Simulation summary

According to DFT-r2SCAN, BaSrMgF6 in P-31c has a CBM effective mass of 0.56 m_0.
According to DFT-r2SCAN, a neutral Cu-on-Pd antisite in CaLaPdCu in F-43m (32-atom cell) has an average nearest-neighbor outward relaxation at the defect site of 0.005 angstrom and a displacement d_max of the most displaced host atom of 0.023 angstrom.
According to r2SCAN+rVV10, tantalum disilicide (10-10) on terbium vanadate (100) has a minimum interfacial distance of 1.96 angstrom and a dipole-induced potential shift at the interface of -0.81 eV.
According to DFT-r2SCAN, CsLiSO₃·2H₂O in No. 8 has a computed electronic band gap of 5.01 eV.
At the DFT-r2SCAN level, TiAlYO₅ in No. 55 shows an O 2p orbital occupancy per atom of 5.0 and an O 2p-band center vs. VBM (occupied states) of -2.14 eV.
At the DFT-r2SCAN level, L12 Al₃Nb shows a λ of 0.653 and a mean free path of electrons at 300 K of 4.892 nm.
At the r2SCAN with HSE06 band edges level, Ca on Ga's site in CaGa2S4 in Fddd (site 32h at 0.09 0.3 0.25) (remark: further charges may be stable) shows a photoluminescence linewidth at 300 K for recombination of a conduction-band electron with the defect in charge state 0 of 0.49 eV.
According to DFT-r2SCAN, Zn₂MnH₅ in No. 44 has an E_form of 0.01 eV per atom.
According to r2SCAN+rVV10, Cd₃SrBr₈ in No. 166 has a CBM effective mass of 0.33 m_0.
According to HSE06 with spin–orbit coupling, electrons in Ag3Ga3SiSe8 in P-4 has a thermoelectric power at 300 K and a carrier density of 1e+18 cm⁻³ of -268 uV/K, a thermoelectric power at 300 K and a carrier density of 1e+19 cm⁻³ of -103 uV/K and a thermoelectric power at 300 K and a carrier density of 1e+20 cm⁻³ of -27 uV/K.
According to r2SCAN+rVV10, Al₂Co₃B₂ in No. 65 (remark: doubtful: it includes the strain energy of another functional's geometry) has an E_form of -0.33 eV per atom.
According to DFT-r2SCAN, a neutral Mg vacancy in MgRb₂Cl₂Br₂ in No. 139 (supercell of 35 atoms) has an average nearest-neighbor outward relaxation at the defect site of 0.114 angstrom and a displacement d_max of the most displaced host atom of 0.144 angstrom.
According to DFT-r2SCAN, CrNi2Si3 in Pmc21 has an interband part of Im ε(ω) at a photon energy of 0.5 eV of 16, an interband part of Im ε(ω) at a photon energy of 0.75 eV of 9.7, an interband part of Im ε(ω) at a photon energy of 1 eV of 13, an interband part of Im ε(ω) at a photon energy of 1.25 eV of 24, an interband part of Im ε(ω) at a photon energy of 1.5 eV of 20 and an interband part of Im ε(ω) at a photon energy of 2 eV of 17.
At the r2SCAN+rVV10 level, SiAsTe₃ in No. 148 shows a ΔE_hull of 2 meV/atom, a cohesive energy of the solid of 3.13 eV per atom, a mass per unit volume of 5.43 g/cc and a SOC-corrected formation energy of -0.048 eV per atom.
According to DFT-r2SCAN, Pd4PtSb2 in P4/mmm has a volume per atom of 17.6 Å³/atom.
At the DFT-r2SCAN level, RbClF in I4/mmm (remark: doubtful) shows a directionally averaged hole effective mass (harmonic mean) of 3.726 m_0.
At the r2SCAN+rVV10 level, a (11-20)-oriented CrCdTlCl₆ surface in No. 149 (film thickness 9.7 Å) shows a conduction band minimum below the vacuum level of 5.47 eV.
At the DFT-r2SCAN level, Pd8PtZn2 in C2/m shows a zinc electric field gradient (Vzz) of -0.47 ×10²¹ V/m², an asymmetry parameter of the electric field gradient at Zn of 0.27, a size of the Zn NMR quadrupolar coupling CQ of 1.39 MHz and a position of the highest-frequency peak in the zinc NQR spectrum of 0.412 MHz.
At the r2SCAN+rVV10 with HSE06 band edges level, a ScPdSb(100)/silicon(100) stack, fit 2 shows a valence band offset Ev(ScPdSb) − Ev(Si) of 0.592 eV and a conduction band offset Ec(ScPdSb) − Ec(Si) of -0.124 eV.
At the GW (G0W0 from PBE) level, LiHgSeI in R3m shows a computed electronic band gap of 0.66 eV.
According to DFT-r2SCAN, Sn₂PdSr₂O₈ in No. 12 has an rms vibrational amplitude of strontium along a single axis at T = 0 K of 0.040 angstrom, an rms vibrational amplitude of palladium along a single axis at T = 0 K of 0.030 angstrom, an rms vibrational amplitude of tin along a single axis at T = 0 K of 0.031 angstrom and an rms vibrational amplitude of oxygen along a single axis at T = 0 K of 0.055 angstrom.
According to DFT-r2SCAN, AlPd₂MgLa in No. 129 has a size of the Mg NMR quadrupolar coupling CQ of 0.953 MHz, a position of the highest-frequency peak in the magnesium NQR spectrum of 0.286 MHz, an aluminum electric field gradient (Vzz) of -0.37 ×10²¹ V/m², an asymmetry parameter of the electric field gradient at Al of 0.00, a size of the Al NMR quadrupolar coupling CQ of 1.31 MHz and a position of the highest-frequency peak in the aluminum NQR spectrum of 0.393 MHz.
At the HSE06 with spin–orbit coupling level, electrons in β-HfB₂O₅ shows a thermoelectric power at 300 K and a carrier density of 1e+18 cm⁻³ of -605 uV/K, a thermoelectric power at 300 K and a carrier density of 1e+19 cm⁻³ of -408 uV/K, a thermoelectric power at 300 K and a carrier density of 1e+20 cm⁻³ of -218 uV/K and a thermoelectric power at 300 K and a carrier density of 1e+21 cm⁻³ of -82 uV/K.
At the r2SCAN+rVV10 level, ScPmK₂Se₄ in No. 10 shows a shortest Sc–Se distance of 2.76 angstrom, a shortest Pm–Se distance of 2.91 angstrom and a shortest K–Se distance of 3.20 angstrom.
According to r2SCAN+rVV10, amorphous B-N-Si (29 at.% N and 24 at.% Si, balance B, mass density 2.443 g cm⁻³) (remark: a learned potential made the glass; this method failed its lab check; its conductivities tend to be low) has an AF thermal conductivity at 600 K of 1.31 W/(m K).
According to r2SCAN+D3(BJ), BiGaSO6 in P312 has a CBM effective mass of 0.71 m_0.
At the r2SCAN+U level, InNiAgF₆ in No. 163 (T/K = 300) shows a 3rd-order/2nd-order force ratio in percent for thermal displacements with classical statistics of 23, a four-phonon scattering as a percentage of all scattering of heat-carrying phonons of 16 and a coherence contribution to lattice thermal conductivity in percent of 22.
According to DFT-r2SCAN, Au₂Ba in No. 191 has a net spin moment of 0.00 μB per atom.
According to r2SCAN+rVV10, C₂₂H₁₈N₄O₆ in No. 2 has an electron DOS mass mde of 2.5 m_0, a conduction-band effective DOS at 300 K of 1e+20 cm⁻³, a gap to the next-higher conduction band of 0.12 eV, an effective mass of holes of 5.7 m_0, a DOS effective mass m*_DOS (holes) of 3.9 m_0 and an effective density of states in the valence band at 300 K of 1.9e+20 cm⁻³.
At the PET-OMat-S (machine-learned potential) level, Fe₂SrSb₂ in No. 164 (using the SrMn₂Sb₂ cell parameters) (remark: doubtful: it relaxed to a cell whose proportions differ from the given one's by over 8%; without LO-TO splitting) shows a top zone-centre optical mode of 210 cm-1.
At the DFT-r2SCAN level, barium monoferrite (Fe₂BaS₄) in No. 87 shows a percentage change in lattice constant a for a volume change of 1% of 0.35 and a percentage change in lattice constant c for a volume change of 1% of 0.30.
According to DFT-r2SCAN, Ba(NO3)Cl in Pnma has a ΔE_hull of 3 meV/atom, a cohesive energy of the solid of 4.40 eV per atom and a mass per unit volume of 3.94 g/cc. Measurements on it find a density of 4.64 g/cm³ (X-ray density, X-ray diffraction).